1. orthorhombic Nb3V2W3 (space group Cmmm, #65): HISS unit-cell volume (Z = 2) 253.9 Å³
2. trigonal La4P2Cl3 (space group P-3m1, #164): vdW-DF-cx unit-cell volume (Z = 1) 246.7 Å³
3. monoclinic RbGaS2 (space group C2/c, #15): PBE+D3 unit-cell volume (16 atoms) 471.3 Å³, volume per atom 29.46 Å³
4. cubic AgSc2Au (space group Fm-3m, #225): PBEsol unit-cell volume (Z = 4) 304.9 Å³